| Crystal | Symmetry | Functional | Volume of the unit cell (6 atoms) [Å³] |
|---|---|---|---|
| GaAlBAs3 | P3m1 | SevenNet-0 (machine-learned potential) | 120.0 |